Q: What does r²SCAN give for Zr3CoIn (#12)?
A: The resistivity times mean free path along worst axis is 55.2 ×10⁻¹⁶ Ω m².

Q: What does r²SCAN give for La2Au17 (#166)?
A: The resistivity times mean free path along worst axis is 21.7 ×10⁻¹⁶ Ω m².

Q: What does r²SCAN give for RuIr3 (#139)?
A: The resistivity times mean free path along worst axis is 4.23 ×10⁻¹⁶ Ω m².

Task: estimate the r²SCAN result for Sc4Ir2ZnGa (#166).
Answer: resistivity times mean free path along worst axis 17.4 ×10⁻¹⁶ Ω m²

Task: estimate the r²SCAN result for Sr2Rh2Ir (#71).
Answer: resistivity times mean free path along worst axis 224 ×10⁻¹⁶ Ω m²

Task: estimate the r²SCAN result for ScPd5Se (#123).
Answer: resistivity times mean free path along worst axis 25.0 ×10⁻¹⁶ Ω m²

Q: What does r²SCAN give for V2MoPt (#123)?
A: The resistivity times mean free path along worst axis is 18.7 ×10⁻¹⁶ Ω m².

Q: What does r²SCAN give for Y5Ni2Si (#140)?
A: The resistivity times mean free path along worst axis is 27.6 ×10⁻¹⁶ Ω m².

Task: estimate the r²SCAN result for LaSc3Au2 (#26).
Answer: resistivity times mean free path along worst axis 46.0 ×10⁻¹⁶ Ω m²

Q: What does r²SCAN give for La3Zn2Ge4 (#12)?
A: The resistivity times mean free path along worst axis is 35.1 ×10⁻¹⁶ Ω m².

Task: estimate the r²SCAN result for Ba3Ga2Sn4 (#12).
Answer: resistivity times mean free path along worst axis 152 ×10⁻¹⁶ Ω m²

Q: What does r²SCAN give for Y3NiPt2 (#11)?
A: The resistivity times mean free path along worst axis is 26.2 ×10⁻¹⁶ Ω m².

Task: estimate the r²SCAN result for LaYIr4Si4 (#123).
Answer: resistivity times mean free path along worst axis 23.0 ×10⁻¹⁶ Ω m²

Q: What does r²SCAN give for MgRuGe4 (#140)?
A: The resistivity times mean free path along worst axis is 120 ×10⁻¹⁶ Ω m².

Task: estimate the r²SCAN result for Zr2Pt9Al (P4/mmm).
Answer: resistivity times mean free path along worst axis 34.5 ×10⁻¹⁶ Ω m²

Task: estimate the r²SCAN result for CaY4Zn5 (#123).
Answer: resistivity times mean free path along worst axis 20.6 ×10⁻¹⁶ Ω m²

Q: What does r²SCAN give for Sr3Pd2P4 (#12)?
A: The resistivity times mean free path along worst axis is 75.9 ×10⁻¹⁶ Ω m².

Task: estimate the r²SCAN result for CaGaSi (#194).
Answer: resistivity times mean free path along worst axis 23.3 ×10⁻¹⁶ Ω m²

Q: What does r²SCAN give for PaRuAsH (P4/nmm)?
A: The resistivity times mean free path along worst axis is 20.1 ×10⁻¹⁶ Ω m².

Task: estimate the r²SCAN result for Cu2HfSi (#63).
Answer: resistivity times mean free path along worst axis 23.1 ×10⁻¹⁶ Ω m²

Q: What does r²SCAN give for Eu6RuO12 (#148)?
A: The resistivity times mean free path along worst axis is 103 ×10⁻¹⁶ Ω m² and the spin polarisation of current is 100 %.

Q: What does r²SCAN give for CoNiSi4 (#123)?
A: The resistivity times mean free path along worst axis is 16.0 ×10⁻¹⁶ Ω m².

Task: estimate the r²SCAN result for Ca2InGa6 (P-3m1).
Answer: resistivity times mean free path along worst axis 26.2 ×10⁻¹⁶ Ω m²

Task: estimate the r²SCAN result for TbZn3 (#62).
Answer: resistivity times mean free path along worst axis 23.7 ×10⁻¹⁶ Ω m²

Q: What does r²SCAN give for Ni8Pt (#139)?
A: The resistivity times mean free path along worst axis is 6.21 ×10⁻¹⁶ Ω m² and the spin polarisation of current is 36 %.

Task: estimate the r2SCAN+U result for Al2PuAmO6 (#121).
Answer: resistivity times mean free path along worst axis 155 ×10⁻¹⁶ Ω m² and spin polarisation of current 100 %

Q: What does r²SCAN give for FeB-type HfB (Pnma)?
A: The resistivity times mean free path along worst axis is 18.5 ×10⁻¹⁶ Ω m².

Q: What does r²SCAN give for Co2ZnC (R3m)?
A: The resistivity times mean free path along worst axis is 32.1 ×10⁻¹⁶ Ω m².

Task: estimate the r²SCAN result for Zr3AuAl3 (#63).
Answer: resistivity times mean free path along worst axis 37.7 ×10⁻¹⁶ Ω m²

Task: estimate the r²SCAN result for NbCoAl (#189).
Answer: resistivity times mean free path along worst axis 106 ×10⁻¹⁶ Ω m² and spin polarisation of current 17 %

Task: estimate the r²SCAN result for Y2PdZn16 (R3m).
Answer: resistivity times mean free path along worst axis 21.0 ×10⁻¹⁶ Ω m²

Task: estimate the r²SCAN result for CuTaTe2 (#11).
Answer: resistivity times mean free path along worst axis 71.6 ×10⁻¹⁶ Ω m²